## CrPd4 [I4/m]
HSE06 results
remark: not the ground state
formation energy: -0.20 eV per atom

## In2PAs [R3m], +1% isotropic strain within the (0001) plane
GFN1-xTB (tight binding) results
lowest optical phonon at the zone centre (negative if imaginary): 18.79 cm⁻¹

## Cs3RhF7 [P4/mbm]
r2SCAN shifted to the HSE06 gap results
calculated onset above band gap: 2.70 eV
onset of direct absorption at 10 per μm: 4.97 eV
direct absorption at 589 nm: 0.00 per μm
efficiency of an ideal solar cell 0.5 μm thick by direct absorption: 4.1 %

## Na2ZnRh2O6 [C2/m]
r2SCAN results
hole mass (at 16° from a): 0.91 m_e
hole mass (along b): 3.4 m_e
hole mass (at 16° from the normal to the ab plane): 6.9 m_e